Within PBEsol, trigonal As3 Ga2 In1 in P3m1 is found to have a cell volume V of 147.2 Å³ and a number of formula units Z of 1.
Within SevenNet-0 (machine-learned potential), RbLi2Sb in Amm2 is found to have a unit-cell volume of 240.7 Å³ and a number of atoms in the cell of 8.
orthorhombic Co1 F6 Fr2 Tl1 in Immm was studied in r2SCAN+U, where its volume of the conventional unit cell (Z = 2) equals 395.6 Å³.
tetragonal C1 Si5 in I-4m2 was studied in r2SCAN+rVV10, where its cell volume V equals 196.9 Å³, its number of formula units Z equals 2 and its volume per atom equals 16.41 Å³.
RbNaH2I4 in I222 was studied in MACE-MPA-0 (machine-learned potential), where its cell volume V equals 595.8 Å³, its number of atoms in the cell equals 16 and its volume per atom equals 37.24 Å³.
monoclinic In3 Ni1 O16 V4 in C2/m was studied in r2SCAN+U, where its unit cell volume equals 618.7 Å³ and its number of atoms in the cell equals 48.
orthorhombic K1 La1 Nb2 O7 in Amm2 was studied in r2SCAN, where its cell volume V (Z = 2) equals 334.2 Å³.
Within r2SCAN, orthorhombic Cr1 Mg3 N4 in Pmn21 is found to have a cell volume V of 191.7 Å³ and a number of formula units Z of 2.